[v2-sregTM] ScTi2BiO6 (scandium titanium bismuth oxide) (I4mm): electronic density of states near the Fermi level (within about 0.2 eV) = 0.188 states/eV per atom, spin polarization ratio near the Fermi energy = 78.57 %, maximum spin magnetic moment on a single atom = 0.741 μB
[MS2] PbGeSi3 (R3m): electronic density of states near the Fermi level (within about 0.2 eV) = 0.118 states/eV per atom
[rSCAN] Mg3Y2Sc intermetallic (P4/mmm): electronic density of states near the Fermi level (within about 0.2 eV) = 1.173 states/eV per atom
[DFT-r2SCAN] NbZr2Zn3 intermetallic (P4/mmm): electronic density of states near the Fermi level (within about 0.2 eV) = 0.561 states/eV per atom, ħω_p (directional average) = 2.924 eV, Drude ħω_p (ab-plane component) = 3.278 eV, direction-averaged ρλ = 19.18 10⁻¹⁶ Ω m², product of resistivity and electron mean free path in the ab plane = 15.81 10⁻¹⁶ Ω m²
[DFT-r2SCAN] HfFeP (hafnium iron phosphide) (Pnma), (1 0 0) face, film thickness 6.2 Å: electronic density of states near the Fermi level (within about 0.2 eV) = 0.711 states/eV per atom
[DFT-PBEsol] Nb3Ru intermetallic (Fm-3m): electronic density of states near the Fermi level (within about 0.2 eV) = 0.549 states/eV per atom, Fermi velocity averaged over the Fermi surface = 5.503 10⁵ m/s
[DFT-r2SCAN] Pd2CdIn5 intermetallic (Amm2), 2 GPa: electronic density of states near the Fermi level (within about 0.2 eV) = 0.300 states/eV per atom
[DFT-PBEsol] SrCd2YTe4 (strontium cadmium yttrium telluride) (P2/m): electronic density of states near the Fermi level (within about 0.2 eV) = 0.509 states/eV per atom, Voigt–Reuss–Hill shear modulus = 16.92 GPa, VRH Young's modulus = 44.66 GPa, Poisson's ratio (Hill) = 0.320, longitudinal sound velocity v_l (polycrystalline) = 3.214 km/s, v_t (polycrystal) = 1.654 km/s
[WC] ordered Sn0.5Ge0.5 (P-3m1), 2 GPa: electronic density of states near the Fermi level (within about 0.2 eV) = 0.238 states/eV per atom, Fermi velocity averaged over the Fermi surface = 4.759 10⁵ m/s
[AM05] ordered PuAs0.75P0.25 (Pm-3m), +1% biaxial strain parallel to (001): electronic density of states near the Fermi level (within about 0.2 eV) = 3.907 states/eV per atom, spin polarization ratio near the Fermi energy = 97.58 %, maximum spin magnetic moment on a single atom = 4.914 μB
[HSE12s] LaRuSi2 (Cmcm): electronic density of states near the Fermi level (within about 0.2 eV) = 0.333 states/eV per atom, Voigt–Reuss–Hill shear modulus = 81.90 GPa, VRH Young's modulus = 200.8 GPa, Poisson's ratio (Hill) = 0.226, longitudinal sound velocity v_l (polycrystalline) = 5.963 km/s, v_t (polycrystal) = 3.548 km/s
[DFT (LDA)] WTiMoS6 (tungsten titanium molybdenum sulfide) (P3m1): electronic density of states near the Fermi level (within about 0.2 eV) = 0.186 states/eV per atom
[DFT-HSE06] Mn2Ge (manganese germanide) (P63/mmc), +0.5% biaxial strain parallel to (0001): electronic density of states near the Fermi level (within about 0.2 eV) = 0.611 states/eV per atom, spin polarization ratio near the Fermi energy = -51.24 %, maximum spin magnetic moment on a single atom = 4.268 μB
[DFT-PBEsol] (11-20) ordered Hf0.5Zr0.5Sb0.5As0.5 surface (P-3m1), film thickness 5.8 Å: electronic density of states near the Fermi level (within about 0.2 eV) = 0.479 states/eV per atom
[OFR2] LuAu2 intermetallic (P6/mmm), +1.2% uniaxial deformation along [0001]: electronic density of states near the Fermi level (within about 0.2 eV) = 0.594 states/eV per atom, Fermi velocity averaged over the Fermi surface = 5.971 10⁵ m/s, total energy per atom referenced to zero strain = 0.532 meV/atom, uniaxial normal stress (compression negative) = 1.294 GPa
[optPBE-vdW] Sc4Ru (I4/m): electronic density of states near the Fermi level (within about 0.2 eV) = 1.149 states/eV per atom